Simulation summary

crystal & space group & functional & strongest Raman line [cm-1] & strongest Raman line percent of area & strongest Raman line efficiency [×10⁻⁹ per cm per sr] & total Raman efficiency [×10⁻⁹ per cm per sr] & mean electronic permittivity \\
\hline
Cu$_{3}$NbTe$_{2}$Se$_{2}$ & Cmm2 & r²SCAN+rVV10 and r²SCAN & 207 & 54 & 7400 & 14000 & 8.32 \\
C6H8BKN4 & Cmc21 & r²SCAN+rVV10 and r²SCAN & 134 & 9 & 66 & 770 & 2.57 \\
BaAgAuGeS4 & C2 & r²SCAN+rVV10 and r²SCAN & 347 & 29 & 2100 & 7200 & 6.23 \\